DFT results

Task: estimate the SOGGA11 result for CrO8TeY2 [Cmmm] (remark: another spin order may be lower).
Answer: total magnetic moment 2.00 μB per formula unit

Task: estimate the DFT (PBEsol) result for Ag3AlMn2 [P4mm] (remark: another spin order may be lower).
Answer: total magnetic moment 6.73 μB per formula unit